Simulation summary

* In0.125Al0.4375Ga0.4375N/In0.25Al0.75N heterojunction, strained to GaN (10−10): HSE06+SOC computed band gap of the first layer 3.517 eV